DFT results

Compound & Space group & Functional & Result \\
\hline
rhombohedral MgCdSe$_2$ & R$\bar{3}$m & MACE-MPA-0 (machine-learned potential) & cell volume V (hexagonal axes) 268.0 Å³; number of formula units Z 3 \\
cubic radium telluride (RaTe) & Fm$\bar{3}$m & r²SCAN & cell volume V (8 atoms) 383.4 Å³ \\
In6AlGaAs2Sb6 & Cm & r²SCAN & cell volume V 1024 Å³; number of atoms in the cell 32 \\
trigonal Mg$_2$TiO$_3$ & P$\bar{3}$m1 & r2SCAN+U & cell volume V (6 atoms) 58.26 Å³ \\
orthorhombic MgCdZn$_2$O$_4$ & Ima2 & GGA-PBEsol & cell volume V 430.9 Å³; number of formula units Z 4 \\
orthorhombic TiRuNiZn & Pmmm & DFT-LDA & cell volume V 49.64 Å³; number of atoms in the cell 4; volume per atom 12.41 Å³ \\
tetragonal RhSn$_2$ & I4/mcm & vdW-DF-cx & cell volume V (Z = 4) 234.0 Å³ \\
hexagonal potassium peroxide (KO) & P$\bar{6}$2m & GGA-PBEsol & cell volume V (12 atoms) 211.7 Å³ \\
zinc-blende SnC & F-43m & r²SCAN & cell volume V 128.9 Å³; number of formula units Z 4 \\
V2IrB2 & P4/mbm & r²SCAN & cell volume V 102.6 Å³; number of atoms in the cell 10; volume per atom 10.26 Å³ \\
hexagonal Y$_3$Ni$_{13}$B$_2$ & P6/mmm & GGA-PBEsol & cell volume V (Z = 1) 221.9 Å³ \\
cubic molybdenum mononitride (MoN) & Pm$\bar{3}$m & MS1 & cell volume V 68.67 Å³; number of formula units Z 3 \\
RbKS & Pnma & r²SCAN & cell volume V (Z = 4) 390.0 Å³ \\
orthorhombic NiAu$_2$Zn & Pmmm & vdW-DF2 & cell volume V (Z = 1) 68.22 Å³ \\
rhombohedral Ti$_4$Mo$_{13}$Re$_3$S$_{32}$ & R3m & r²SCAN & cell volume V (hexagonal axes) 2842 Å³; number of atoms in the cell 156 \\
boron subarsenide (B$_6$As) & - & r2SCAN+rVV10 & cell volume V (hexagonal axes, Z = 6) 386.0 Å³; volume per atom 9.190 Å³ \\
tetragonal ordered AlSb$_{0.5}$As$_{0.5}$ & P$\bar{4}$m2 & GGA-PBE & cell volume V 107.1 Å³; number of atoms in the cell 4 \\
triclinic P$_4$SeS$_5$ & P1 & r2SCAN+D3(BJ) & cell volume V 460.4 Å³; number of formula units Z 2 \\
rock-salt InSb & Fm-3m & r2SCAN+rVV10 & cell volume V (Z = 4) 222.6 Å³ \\
trigonal AuInSb & P3m1 & r²SCAN & cell volume V (3 atoms) 74.38 Å³; volume per atom 24.79 Å³ \\
tetragonal Zn$_5$Ag & P4/mmm & r²SCAN & cell volume V (6 atoms) 88.19 Å³ \\
orthorhombic MgLa$_2$O$_4$ & Cmce & SevenNet-0 (machine-learned potential) & cell volume V (28 atoms) 395.3 Å³; volume per atom 14.12 Å³ \\
hexagonal LiY$_3$S$_3$Se$_2$ & P$\bar{6}$2m & GGA-PBE & cell volume V 314.2 Å³; number of atoms in the cell 9; volume per atom 34.92 Å³ \\
orthorhombic PdAgCuS$_4$ & Imma & r²SCAN & cell volume V (28 atoms) 522.9 Å³ \\